Simulation summary

| Compound | Space group | Method | Result |
|---|---|---|---|
| InO6Y3 | Cmc2_1, orthorhombic | r2SCAN meta-GGA | peak electromechanical coupling k² of the shear thickness mode 5.0 %; largest effective transverse piezoelectric coefficient of a clamped film 1.20 C m⁻²; max. energy harvesting FoM 9.0 GPa |
| InGeF7 | P21 | r2SCAN meta-GGA | mean vibrational wavenumber of the In sublattice 176 cm^-1; mean vibrational wavenumber of the Ge sublattice 317 cm^-1; mean vibrational wavenumber of the F sublattice 330 cm^-1 |
| CsH2KPd | I4mm, tetragonal | HSE06 hybrid DFT | calculated minimum direct energy gap 2.039 eV |
| Cu2In7La3 | Cmmm, orthorhombic | r2SCAN meta-GGA | N(EF) 0.54 per eV per atom |